Computed values

Within r²SCAN, VCr₂Ga [Ama2, no. 40] is found to have a computed band gap of 0.0 eV. Mobile electrons in BiTeCl (bismuth tellurochloride) [P6₃mc, no. 186] was studied in HSE06 + SOC, where its highest power factor over relaxation time (300 K) equals 2.6 ×10¹⁰ W/(m K² s), its highest power factor over relaxation time (600 K) equals 8.0 ×10¹⁰ W/(m K² s) and its highest power factor over relaxation time (900 K) equals 14 ×10¹⁰ W/(m K² s). CuIn₂S₃I [Cm, no. 8] was studied in HSE06, where its net magnetic moment equals 0.0 μB/atom. Within r2SCAN+rVV10 with HSE06 band edges, H vacancy in CaHAsO4·H2O [Pbcn] (site 8d at 0.19 0.24 0.31) is found to have a unpaired electrons (charge +1) of 0.00, a unpaired electrons (charge 0) of 1 and a unpaired electrons (charge -1) of 0.00. LiBa₂TcN₄ [P2₁/m, no. 11] was studied in r²SCAN, where its energy above hull equals 0.0 meV/atom, its cohesive energy equals 4.78 eV/atom and its density equals 5.29 g/cm³. Within r2SCAN+rVV10, Ba₂MgBiAs [Cmc2₁, no. 36] is found to have an isochoric specific heat at 298 K of 0.208 J/(g K). Within r²SCAN, TiAu₄Al [Cmmm, no. 65] is found to have a mean Bader charge (Ti) of 1.60 e, a mean Bader charge (Au) of -0.87 e and a mean Bader charge (Al) of 1.89 e. Li₂Mg₃GeSi [R3m, no. 160] was studied in r²SCAN, where its electron mass (in the ab plane) equals 0.28 m_e and its electron mass (along c) equals 0.33 m_e. CsAs₄F₁₃ [I4̄, no. 82] was studied in r²SCAN, where its electron Frohlich coupling equals 15.4, its hole Frohlich coupling equals 22.6 and its mean longitudinal polar phonon equals 25 meV. Within r²SCAN, Sr₅Al₅Bi [P6̄m2, no. 187] is found to have an electrons per atom (filled shells, Al 3p) of 2.7, a band centre from the Fermi level (filled shells, Al 3p) of -2.41 eV, an electrons per atom (filled shells, Bi 6s) of 1.8, a band centre from the Fermi level (filled shells, Bi 6s) of -10.91 eV, an electrons per atom (filled shells, Bi 6p) of 4.7 and a band centre from the Fermi level (filled shells, Bi 6p) of -2.38 eV. Within r2SCAN shifted to the HSE06 gap, LiErW₂O₈ [P2/c, no. 13] is found to have a refractive index at 589 nm (along b) of 2.08, a refractive index at 589 nm (nearly perpendicular to the bc plane) of 2.12 and a refractive index at 589 nm (at 9° from c) of 2.19. HgNiO₂ [R3̄m, no. 166] was studied in r2SCAN+U, where its mean electron effective mass equals 0.54 m_e.